Calculated properties

## intermetallic La2Mg4RhPd in Amm2, #38
r2SCAN meta-GGA results
spectral extent of optical hyperbolicity: 0.00 eV
avg. Im ε_inter for λ from 800 to 2500 nm: 33

## AgTeSe2 in I4/mmm, #139
r2SCAN meta-GGA results
spectral extent of optical hyperbolicity: 0.00 eV
avg. Im ε_inter for λ from 800 to 2500 nm: 44

## intermetallic La6Mg5Ga in Cmmm, #65
r2SCAN meta-GGA results
spectral extent of optical hyperbolicity: 0.00 eV
avg. Im ε_inter for λ from 800 to 2500 nm: 34

## intermetallic TaRu7 in P-6m2, #187
r2SCAN meta-GGA results
spectral extent of optical hyperbolicity: 0.00 eV
avg. Im ε_inter for λ from 800 to 2500 nm: 65

## intermetallic CaPd2Al9 in I41/amd, #141
r2SCAN meta-GGA results
spectral extent of optical hyperbolicity: 0.00 eV
avg. Im ε_inter for λ from 800 to 2500 nm: 72

## intermetallic ScAgGa4 in Immm, #71
r2SCAN meta-GGA results
spectral extent of optical hyperbolicity: 0.00 eV
avg. Im ε_inter for λ from 800 to 2500 nm: 46

## intermetallic Ba4Au3Bi in I4/mmm, #139
r2SCAN meta-GGA results
spectral extent of optical hyperbolicity: 0.00 eV
avg. Im ε_inter for λ from 800 to 2500 nm: 12

## Y2GaAlGe (yttrium gallium aluminum germanide) in Pmmn, #59
r2SCAN meta-GGA results
spectral extent of optical hyperbolicity: 0.00 eV
avg. Im ε_inter for λ from 800 to 2500 nm: 30